{"formula": "YAuGa", "sg": "Pnma", "xc": "r²SCAN", "energy above hull [meV/atom]": 11, "cohesive energy [eV/atom]": 4.37, "states at Fermi level [per eV per atom]": 0.39, "unenhanced Sommerfeld coefficient [mJ/(mol K²)]": 2.73, "density [g/cm³]": 9.58, "formation energy with spin-orbit coupling [eV/atom]": -0.940}
{"formula": "CaSr₂RhO₅", "sg": "Immm", "xc": "PBEsol+DMFT", "electronic heat capacity coefficient γ [mJ/(mol K²)]": 6.462}
{"formula": "Fe₃Ge₂", "sg": "R3̄m", "xc": "r²SCAN", "energy above hull [meV/atom]": 24, "cohesive energy [eV/atom]": 4.39, "states at Fermi level [per eV per atom]": 0.51, "unenhanced Sommerfeld coefficient [mJ/(mol K²)]": 6.00, "density [g/cm³]": 7.53}
{"formula": "Sr₃Ga₄Si₂", "sg": "C2/m", "xc": "r²SCAN", "energy above hull [meV/atom]": 0.0, "cohesive energy [eV/atom]": 3.49, "states at Fermi level [per eV per atom]": 0.29, "unenhanced Sommerfeld coefficient [mJ/(mol K²)]": 6.12, "density [g/cm³]": 4.51}
{"formula": "LaMgGeSi", "sg": "I4₁/amd", "xc": "r²SCAN", "energy above hull [meV/atom]": 0.0, "cohesive energy [eV/atom]": 4.24, "states at Fermi level [per eV per atom]": 0.21, "unenhanced Sommerfeld coefficient [mJ/(mol K²)]": 1.96, "density [g/cm³]": 4.96}
{"formula": "YRh4ZnIn2", "sg": "P4/mmm", "xc": "r²SCAN", "energy above hull [meV/atom]": 0.0, "cohesive energy [eV/atom]": 4.68, "states at Fermi level [per eV per atom]": 0.17, "unenhanced Sommerfeld coefficient [mJ/(mol K²)]": 3.28, "density [g/cm³]": 10.07}
{"formula": "B2 CoAl", "xc": "PBEsol", "mean linear thermal expansion coefficient at 300 K [10⁻⁶/K]": 9.184, "mean Grüneisen parameter at 300 K": 1.675, "heat capacity at constant pressure at 300 K [J/(mol K)]": 43.90, "entropy at 298.15 K [J/(mol K)]": 41.92, "experiment": "standard entropy = 54.4 J/(mol K) (cubic, 298 K)"}
{"formula": "PdAg₄", "sg": "C2/m", "xc": "r²SCAN", "energy above hull [meV/atom]": 36, "cohesive energy [eV/atom]": 3.14, "states at Fermi level [per eV per atom]": 0.26, "unenhanced Sommerfeld coefficient [mJ/(mol K²)]": 3.10, "density [g/cm³]": 10.6}
{"formula": "Tl₂AgCuBr₆", "sg": "P2₁/c", "xc": "r²SCAN+U+rVV10", "energy above hull [meV/atom]": 29, "states at Fermi level [per eV per atom]": 0.21, "unenhanced Sommerfeld coefficient [mJ/(mol K²)]": 4.9, "density [g/cm³]": 6.30, "formation energy with spin-orbit coupling [eV/atom]": -0.572}
{"formula": "CaCuGeO₄·H₂O", "sg": "P2₁/c", "xc": "r²SCAN", "vibrational entropy (50 K) [J/(mol K)]": 8, "vibrational entropy (100 K) [J/(mol K)]": 37, "vibrational entropy (200 K) [J/(mol K)]": 104, "vibrational entropy (298 K) [J/(mol K)]": 162, "vibrational entropy (600 K) [J/(mol K)]": 292, "vibrational entropy (1000 K) [J/(mol K)]": 402}
{"formula": "Y₂TiCo₂", "sg": "Immm", "xc": "r²SCAN", "energy above hull [meV/atom]": 129, "cohesive energy [eV/atom]": 4.56, "states at Fermi level [per eV per atom]": 0.69, "unenhanced Sommerfeld coefficient [mJ/(mol K²)]": 8.20, "density [g/cm³]": 5.90}
{"formula": "Hf₂CN₄", "sg": "P3̄m1", "xc": "r²SCAN", "entropy at 298.15 K [J/(mol K)]": 129.50}